Q: What does r2SCAN+rVV10 give for Cs3Ce2DyS6 (cesium cerium dysprosium sulfide) in C2/m (remark: 4f levels left out)?
A: The energy above hull is 7 meV/atom, the density is 4.69 g/cm³ and the net moment without the 4f moments of Dy is 2 μB per formula unit.

Q: What does r2SCAN give for a neutral vacant O site (site 3 of 6) in HfTi2O6 (hafnium titanium oxide) in P1 (36-atom supercell, elemental reference states)?
A: The defect formation energy is 4.93 eV.

Q: What does optB88-vdW give for Sn2Se3 (tin selenide) in R-3m?
A: The bulk modulus is 36 GPa.

Q: What does AM05 give for ordered CdSe0.5S0.5 in P-4m2 (m/n superlattice, m = 1, n = 1)?
A: The volume is 26.8 Å³/atom.

Task: estimate the r2SCAN result for Zr3NiRhPdAl3 in P-6.
Answer: electrons per atom (filled shells, Zr 4d) 3.0, band centre from the Fermi level (filled shells, Zr 4d) -2.40 eV, electrons per atom (filled shells, Ni 3d) 8.9, band centre from the Fermi level (filled shells, Ni 3d) -2.22 eV, electrons per atom (filled shells, Rh 4d) 8.3 and band centre from the Fermi level (filled shells, Rh 4d) -3.24 eV

Q: What does LAK give for Ba2CrSbSO5 in I4mm?
A: The calculated band gap is 0.30 eV.

Q: What does r2SCAN+rVV10 give for Sr4Ge2Bi5 in P2/m?
A: The absorption of a small sphere in water (400 to 700 nm) is 16 μm²/μm³ and the absorption of a small sphere in water (700 to 1350 nm) is 10 μm²/μm³.

Q: What does r2SCAN give for the Sr-Ag-Ga compound SrAgGa2 in Cmcm?
A: The nearest neighbours (Ga–Ga) is 2.57 Å, the nearest neighbours (Ag–Ga) is 2.83 Å and the nearest neighbours (Sr–Ag) is 3.19 Å.

Task: estimate the r2SCAN result for K2MgZn3F12 (potassium magnesium zinc fluoride) in R-3m.
Answer: site moments (Zn) 0.23 μB

Task: estimate the r2SCAN with HSE06's shift result for amorphous Al57Si31Mg12 oxide (remark: a learned potential made the glass).
Answer: calculated Tauc gap 5.855 eV and refractive index at 633 nm 1.602

Q: What does r2SCAN+U give for Nb3VO8 (niobium vanadium oxide) in Cm?
A: The energy of formation is -2.83 eV/atom.

Q: What does r2SCAN + spin-orbit coupling give for p-type carriers in CuGaGeS4 in I-4?
A: The Seebeck coefficient at 900 K (doping 1e+18 per cm³) is 837 μV/K, the Seebeck coefficient at 900 K (doping 1e+19 per cm³) is 638 μV/K, the Seebeck coefficient at 900 K (doping 1e+20 per cm³) is 440 μV/K and the Seebeck coefficient at 900 K (doping 1e+21 per cm³) is 243 μV/K.

Q: What does r2SCAN give for Mn2Pd5Ge in Pbam?
A: The quadrupole coupling size (Ge) is 26.1 MHz and the highest NQR line (Ge) is 4.35 MHz.

Q: What does HSE06 give for a Fe-on-Ta substitution in Sr3Ta6Si4O26 in P-62m (remark: further charges may be stable)?
A: The transition level above valence band (+2/0) is 0.88 eV, the transition level below conduction band (+2/0) is 3.83 eV, the transition level above valence band (0/-1) is 0.94 eV, the transition level below conduction band (0/-1) is 3.77 eV, the transition level above valence band (-1/-2) is 1.24 eV and the transition level below conduction band (-1/-2) is 3.47 eV.

Q: What does r2SCAN+U+rVV10 and HSE06 give for Rb2MnBr4 (rubidium manganese bromide) in I4/mmm?
A: The strongest infrared line is 185 cm-1, the strongest infrared line's intensity is 284 km/mol, the total infrared intensity is 708 km/mol and the highest polar longitudinal frequency is 216 cm-1.

Q: What does r2SCAN + spin-orbit coupling give for conduction electrons in CuCoSnS4 (copper cobalt tin sulfide) in Imma (remark: The undoped crystal's own electrons and holes change the coefficient by 10 μV/K or more up to 10¹⁹ per cm³ at 600 K and up to 10²⁰ at 900 K, and the second set's often at heavier doping and lower temperature too. Those values hang on the gap, and on giving electrons and holes the same relaxation time. r2SCAN usually makes a gap too narrow)?
A: The highest power factor over relaxation time (300 K) is 17 ×10¹⁰ W/(m K² s), the highest power factor over relaxation time (600 K) is 46 ×10¹⁰ W/(m K² s) and the highest power factor over relaxation time (900 K) is 70 ×10¹⁰ W/(m K² s).